DFT results

NiPd$_{2}$Zn (space group Fm$\bar{3}$m, #225) | mBEEF | conventional cell volume (16 atoms): 213.7 Å³